DFT results

formula	symmetry	system	functional	longest Ru bond length in the first coordination shell [Å]
monoclinic RuGe	C2/m	+2% uniaxial strain along [001]	DFT (PBEsol)	3.170